hexagonal RbNiF3 (space group P63/mmc); r²SCAN+U; saturation magnetization 0.11 T; vs lab value: saturation magnetisation = 0.125 T
BaSr4Mg (space group P4/mmm, no. 123); DFT (r2SCAN); saturation magnetization 0.001 T